When V_Ni⁰ in Sr3NiRhO6 in R-3c, No. 167 (Ni-rich) is calculated with r2SCAN+U, the defect formation energy (no ionic relaxation) is 3.44 eV and the change in total magnetic moment is -4 Bohr magnetons.